Calculated properties

GGA-PBE predicts that TaVMoSi6 [P2, monoclinic] has a cell volume of 123.5 Å³ and a number of atoms in the cell of 9.
r²SCAN+U+rVV10 gives Mn5Cl8 [P-3m1, trigonal] a unit-cell volume of 293.3 Å³, a number of atoms in the cell of 13 and a volume per atom of 22.56 Å³.
r²SCAN predicts that Pb2ZnSi2O7 [P-421m, tetragonal] has a cell volume (Z = 2) of 341.0 Å³.
LDA gives ordered Mg0.5Cd0.5Se [R3m, rhombohedral] a unit cell volume (hexagonal axes, 12 atoms) of 320.0 Å³.
AM05 predicts that Zr2AuGa [P4/mmm] has a unit cell volume (Z = 1) of 74.00 Å³ and a volume per atom of 18.50 Å³.
PET-MAD-S 1.6 (machine-learned potential) predicts that Rh2ZnIn [P4/mmm, tetragonal] has a unit cell volume of 59.42 Å³ and a number of atoms in the cell of 4.
Stillinger-Weber (force field) gives Zn6S2TeSe3 [P1, triclinic] a volume of the conventional unit cell (Z = 1) of 273.8 Å³ and a volume per atom of 22.82 Å³.
GGA-PBEsol predicts that greenockite (CdS) has a unit-cell volume (Z = 2) of 99.27 Å³.
r²SCAN gives CsSbO3 [R-3, rhombohedral] a cell volume V (hexagonal axes, Z = 6) of 600.0 Å³.
r²SCAN+D4 predicts that Cs2K3NaH4F2 [C2, monoclinic] has a volume of the conventional unit cell of 553.4 Å³ and a number of formula units Z of 2.
PET-MAD-S 1.6+D3(BJ) (machine-learned potential) predicts that Al4TeSe2S [R3m] has a volume of the conventional unit cell (hexagonal axes) of 610.5 Å³ and a number of formula units Z of 3.
r²SCAN predicts that CaYSeS [R3m, rhombohedral] has a unit cell volume (hexagonal axes, Z = 3) of 279.2 Å³ and a volume per atom of 23.26 Å³.
SevenNet-l3i5 (machine-learned potential) gives Sc2Cd [P63/mmc] a cell volume of 140.1 Å³ and a number of formula units Z of 2.
SCAN gives In6AlAs4Sb3 [R3m, rhombohedral] a unit-cell volume (hexagonal axes, Z = 3) of 1269 Å³ and a volume per atom of 30.21 Å³.
GGA-PBEsol predicts that hcp Sc [P63/mmc, hexagonal] has a unit cell volume (2 atoms) of 47.28 Å³.
vdW-DF-C09 predicts that ZrAgZn4 [F-43m, cubic] has a unit cell volume (24 atoms) of 366.5 Å³.